DFT results

crystal  symmetry  functional  Re(ε) at 633 nm  imaginary permittivity ε″ at 633 nm
TaNb2Ru5B2  P4/mbm  r²SCAN  27  29
YAu2Zn4  Cmmm, no. 65  r²SCAN  -6.5  16
LaY2In2  Cmcm, no. 63  r²SCAN  -5.2  23
NbRuPdPt  Pmmm, no. 47  r²SCAN  1.3  44
BaAuZnGa2  I-4m2, no. 119  r²SCAN  -1.8  20
Mg4Ni2Sn5  P2/m, no. 10  r²SCAN  -15  23
ThSbSe  P4/nmm  r2SCAN+rVV10  4.2  5.7
Ba2FeO4  I4/mmm, no. 139  r2SCAN+U  6.1  2.2
Cu2PdSi  Cmcm  r²SCAN  -11  19
LaYS2  P4/mmm, no. 123  r²SCAN  -4.6  2.4